Simulation summary

## K3Rh(C2O4)2Cl2·4H2O [C2/m]
r2SCAN meta-GGA results
average Bader volume per K atom: 20.0 Å^3
average Bader volume per Rh atom: 12.7 Å^3
average Bader volume per H atom: 2.3 Å^3
average Bader volume per C atom: 5.0 Å^3
average Bader volume per O atom: 16.9 Å^3
average Bader volume per Cl atom: 29.0 Å^3

## Hf2Fe2Al [Immm]
r2SCAN meta-GGA results
average Bader volume per Hf atom: 15.3 Å^3
average Bader volume per Fe atom: 19.6 Å^3
average Bader volume per Al atom: 11.6 Å^3

## AgSeS₂O₈ [C2/m]
r²SCAN+rVV10 results
average Bader volume per Ag atom: 19.1 Å^3
average Bader volume per Se atom: 15.3 Å^3
average Bader volume per S atom: 3.8 Å^3
average Bader volume per O atom: 14.6 Å^3

## Cu₃(TeO₃)₂Cl₂ [C2/m]
r²SCAN+U+rVV10 results
average Bader volume per Cu atom: 10.8 Å^3
average Bader volume per Te atom: 20.6 Å^3
average Bader volume per Cl atom: 30.7 Å^3
average Bader volume per O atom: 13.4 Å^3